DFT results

DFT-r2SCAN predicts that dilute-limit Ta incorporation in N1 Zn3 Zr3 (space group Fd$\bar{3}$m, #227) (remark: it replaces Zr) has an E$_{sol}$ at the solubility limit of 0.34 eV and a solute misfit volume of -3.7 Å³ per solute atom. DFT-r2SCAN gives dilute-limit Ag incorporation in Al3 Hf3 N1 (space group Fd$\bar{3}$m, #227) (remark: it replaces Al) an E$_{sol}$ at the solubility limit of -0.46 eV and a solute misfit volume of 1.2 Å³ per solute atom. DFT-r2SCAN predicts that dilute-limit Si incorporation in rocksalt YAs (space group Fm$\bar{3}$m, #225) (remark: it replaces As) has an E$_{sol}$ at the solubility limit of 0.85 eV and a solute misfit volume of 0.4 Å³ per solute atom. DFT-r2SCAN predicts that dilute-limit Sb incorporation in Ir1 La1 Si1 (space group P2$_1$3, #198) (remark: it replaces Si) has an E$_{sol}$ at the solubility limit of 1.27 eV and a solute misfit volume of 10.6 Å³ per solute atom. DFT-r2SCAN gives dilute-limit Si incorporation in B6 Ni20 Ta3 (space group Fm$\bar{3}$m, #225) (remark: it replaces Ta) an E$_{sol}$ at the solubility limit of 0.34 eV and a solute misfit volume of -3.7 Å³ per solute atom. DFT-r2SCAN gives dilute-limit Cr incorporation in L10 MnGa (remark: it replaces Mn) an E$_{sol}$ at the solubility limit of 0.41 eV, a solute misfit volume of 1.9 Å³ per solute atom and an impurity magnetic moment of 3.1 Bohr magnetons. DFT-r2SCAN predicts that dilute-limit Al incorporation in Ca1 Pt2 (space group P6$_3$/mmc, #194) (remark: it replaces Pt) has an E$_{sol}$ at the solubility limit of 0.14 eV and a solute misfit volume of -0.8 Å³ per solute atom. DFT-r2SCAN gives dilute-limit Co incorporation in orthorhombic NiGe (remark: it replaces Ni) an E$_{sol}$ at the solubility limit of -0.05 eV and a solute misfit volume of -1.4 Å³ per solute atom. DFT-r2SCAN predicts that dilute-limit Te incorporation in Pd16 S7 (space group I$\bar{4}$3m, #217) (remark: it replaces S) has an E$_{sol}$ at the solubility limit of 0.49 eV and a solute misfit volume of 11.9 Å³ per solute atom. DFT-r2SCAN predicts that dilute-limit Al incorporation in Sb2 Ti1 (space group I4/mcm, #140) (remark: it replaces Sb) has an E$_{sol}$ at the solubility limit of 1.04 eV and a solute misfit volume of -4.8 Å³ per solute atom. DFT-r2SCAN predicts that dilute-limit Ca incorporation in Pd2 Sn1 Y1 (space group Fm$\bar{3}$m, #225) (remark: it replaces Y) has an E$_{sol}$ at the solubility limit of 0.24 eV and a solute misfit volume of 0.0 Å³ per solute atom. DFT-r2SCAN predicts that dilute-limit Si incorporation in hexagonal WC (space group P$\bar{6}$m2, #187) (remark: it replaces C) has an E$_{sol}$ at the solubility limit of 3.59 eV and a solute misfit volume of 9.8 Å³ per solute atom. DFT-r2SCAN predicts that dilute-limit Ga incorporation in Si2 Zr1 (space group Cmcm, #63) (remark: it replaces Si) has an E$_{sol}$ at the solubility limit of -0.12 eV and a solute misfit volume of 1.6 Å³ per solute atom. DFT-r2SCAN predicts that dilute-limit Zr incorporation in C49 TiSi$_2$ (remark: it replaces Ti) has an E$_{sol}$ at the solubility limit of 0.36 eV and a solute misfit volume of 7.6 Å³ per solute atom. DFT-r2SCAN predicts that a dilute Al solute in Ni3N (space group P6322) (remark: it replaces Ni) has an E$_{sol}$ at the solubility limit of 2.38 eV and a solute misfit volume of 2.6 Å³ per solute atom. DFT-r2SCAN predicts that a dilute Mn solute in Nb3Se4 (space group P63/m) (remark: it replaces Nb) has an E$_{sol}$ at the solubility limit of 0.82 eV, a solute misfit volume of 6.8 Å³ per solute atom and an impurity magnetic moment of 4.1 Bohr magnetons. DFT-r2SCAN gives a dilute Sn solute in Mn4Al11 (space group P-1) (remark: it replaces Al) an E$_{sol}$ at the solubility limit of 0.99 eV and a solute misfit volume of 7.7 Å³ per solute atom. DFT-r2SCAN gives a dilute B solute on Si's site in Nb4CuSi (space group P4/mcc) an E$_{sol}$ at the solubility limit of 0.67 eV and a solute misfit volume of -7.2 Å³ per solute atom. DFT-r2SCAN predicts that dilute-limit In incorporation in B2 RhAl (remark: it replaces Al) has an E$_{sol}$ at the solubility limit of 0.62 eV and a solute misfit volume of 7.3 Å³ per solute atom. DFT-r2SCAN gives dilute-limit Si incorporation in In4 Pd1 Sr1 (space group Cmcm, #63) (remark: it replaces In) an E$_{sol}$ at the solubility limit of 0.39 eV and a solute misfit volume of -8.8 Å³ per solute atom. DFT-r2SCAN gives dilute-limit Pd incorporation in B4 Nb1 Sc1 (space group Immm, #71) (remark: it replaces Nb) an E$_{sol}$ at the solubility limit of 1.94 eV and a solute misfit volume of 1.6 Å³ per solute atom. DFT-r2SCAN predicts that dilute-limit Cu incorporation in Si3 V5 (space group P6$_3$/mcm, #193) (remark: it replaces V) has an E$_{sol}$ at the solubility limit of 0.95 eV and a solute misfit volume of -1.6 Å³ per solute atom. DFT-r2SCAN predicts that dilute-limit Mn incorporation in Al1 Fe1 (space group P4/mmm, #123) (remark: it replaces Fe) has an E$_{sol}$ at the solubility limit of 0.24 eV, a solute misfit volume of 1.9 Å³ per solute atom and an impurity magnetic moment of 2.8 Bohr magnetons. DFT-r2SCAN gives a dilute Bi solute in La3Ir3O11 (space group Pn-3) (remark: it replaces La) an E$_{sol}$ at the solubility limit of -0.25 eV and a solute misfit volume of -0.9 Å³ per solute atom. DFT-r2SCAN gives dilute-limit Fe incorporation in Ni16 Si7 Ti6 (space group Fm$\bar{3}$m, #225) (remark: it replaces Ti) an E$_{sol}$ at the solubility limit of 0.39 eV, a solute misfit volume of -2.1 Å³ per solute atom and an impurity magnetic moment of 3.3 Bohr magnetons. DFT-r2SCAN predicts that dilute-limit Mn incorporation in Co1 Ga2 Zr6 (space group P$\bar{6}$2m, #189) (remark: it replaces Ga) has an E$_{sol}$ at the solubility limit of 0.28 eV, a solute misfit volume of 0.3 Å³ per solute atom and an impurity magnetic moment of -3.8 Bohr magnetons. DFT-r2SCAN predicts that a dilute Co solute in anti-CdI2-type Ti2O (space group P-3m1) (remark: it replaces Ti) has an E$_{sol}$ at the solubility limit of 2.44 eV, a solute misfit volume of -2.0 Å³ per solute atom and an impurity magnetic moment of 2.0 Bohr magnetons.